formula, symmetry, theory, remark, result
Zr2NbC2, "Immm, #71", GAM, -, volume of the unit cell (Z = 2) 144.8 Å³
ZnMg2O3, "Cmc2_1, #36", DFT-r2SCAN, -, volume of the unit cell 283.2 Å³; number of formula units Z 4
cubic barium fluoride, -, SevenNet-0 (machine-learned potential), -, volume of the unit cell (Z = 4) 247.0 Å³; volume per atom 20.58 Å³
TaSi2, I4/mmm, DFT-PBE, -, volume of the unit cell (Z = 2) 88.61 Å³; volume per atom 14.77 Å³
rutile nickel fluoride, "P4_2/mnm, #136", DFT-HSE06, not the ground state, volume of the unit cell (Z = 2) 67.63 Å³; volume per atom 11.27 Å³
GaAl2N3, "Cm, #8", PET-OMat-S (machine-learned potential), -, volume of the unit cell (Z = 4) 263.9 Å³; volume per atom 10.99 Å³
LuNaO2, "R-3m, #166", r2SCAN+rVV10, -, "volume of the unit cell (hexagonal axes, Z = 3) 154.7 Å³; volume per atom 12.89 Å³"
Ta2SrS4O2, "C2, #5", optB86b-vdW, -, volume of the unit cell 364.0 Å³; number of atoms in the cell 18; volume per atom 20.22 Å³
AlFeLiH6, "P6_322, #182", DFT-r2SCAN, -, volume of the unit cell (18 atoms) 136.6 Å³
Al4Y3Ge2, "P-62m, #189", DFT-PBEsol, -, volume of the unit cell (9 atoms) 178.3 Å³
PtIrTi4, "P4/mmm, #123", r2SCAN-L, -, volume of the unit cell 94.12 Å³; number of atoms in the cell 6
GaAl5P3As3, P3m1, DFT-r2SCAN, -, volume of the unit cell (12 atoms) 259.5 Å³
Al3PdIr2Ti3, "P-62m, #189", BLYP, -, volume of the unit cell 145.2 Å³; number of atoms in the cell 9; volume per atom 16.14 Å³
Ni2Ge, Pnma, DFT-PBEsol, -, volume of the unit cell (12 atoms) 137.4 Å³
PbZnCu2Se4, "I-42m, #121", DFT-r2SCAN, -, volume of the unit cell (Z = 2) 382.7 Å³
Pt2MoSe4STe, "Cm, #8", DFT-PBEsol, -, volume of the unit cell 366.7 Å³; number of formula units Z 2